Simulation summary

Formula; Space group; Functional; Remark; Result
Al1 Nb1 O4; Cmc2_1, no. 36; r2SCAN+rVV10; -; total magnetic moment 0.00 μB/formula unit
Ca1 Cd4 Mn2 O8; Immm, no. 71; r2SCAN; -; magnetic moment 0.00 μB per formula unit
Se4 Ti1 Zr1; P2/m, no. 10; r2SCAN+D3; -; magnetic moment 0.00 μB/formula unit
Pd1 Ra1 Zn1; P6_3/mmc, no. 194; r2SCAN; -; magnetic moment per formula unit 0.00 μB
Br6 Cr1 Cs2; Fm-3m, no. 225; optB88-vdW; other calculations of this phase find no net moment; magnetic moment 2.33 μB per formula unit
cubic perovskite CsCdF3; Pm-3m, no. 221; PBE; -; net moment per formula unit 0.00 μB
Cu1 Lu2 O4; I4/mmm, no. 139; r2SCAN+U; -; net magnetic moment 0.00 μB/formula unit
Ac2 O3; P-3m1, no. 164; HSE06; -; net moment 0.00 μB per formula unit
Cd1 Sc6 Te2; P-62m, no. 189; r2SCAN+rVV10; -; magnetic moment 0.00 μB per formula unit
Re4 Ta5 Ti1; P4/mmm, no. 123; r2SCAN; -; net moment 0.00 μB/formula unit
L12 Pt3Fe; Pm-3m; r2SCAN+rVV10; other calculations of this phase find no net moment; net moment per formula unit 4.64 μB
Al1 Cs1 Cu1 F6; Imma, no. 74; r2SCAN; -; magnetic moment per formula unit 0.00 μB
Cu2 Te4 Ti1 Zn1; P-42m, no. 111; HSE06; -; magnetic moment 0.00 μB/formula unit
Fe1 O6 Pb2 Ta1; Pmm2, no. 25; r2SCAN+SOC; not the ground state; total spin moment 4.99 μB per formula unit
NbAu2Zn; Fm-3m; r2SCAN; -; total magnetic moment per formula unit 0.00 μB
In1 Mn1 Rh2; P4/mmm, no. 123; r2SCAN; -; total magnetic moment 4.64 μB per formula unit
Co1 Fe5; Cmmm, no. 65; PBEsol; -; magnetic moment per formula unit 13.59 μB
Co1 F6 K3; P2_1/c, no. 14; r2SCAN; -; net magnetic moment 0.00 μB/formula unit
NbVBr6; I4/mmm; PBEsol; -; total magnetic moment 0.00 μB/formula unit
Ge4 K3 Na1; Cmcm, no. 63; r2SCAN; -; total spin moment per formula unit 0.00 μB
Mn1 Zn1; Pm-3m, no. 221; r2SCAN; other calculations of this phase find no net moment; magnetic moment 3.79 μB per formula unit
Fe3 Ga1 Rh2; P-3m1, no. 164; r2SCAN+rVV10; -; total spin moment 9.61 μB per formula unit
Co2 H1 O5 P1; Pnnm, no. 58; r2SCAN+U+rVV10; -; total magnetic moment per formula unit 0.00 μB
BaThAlP3; Pnma; r2SCANh; -; magnetic moment per formula unit 0.00 μB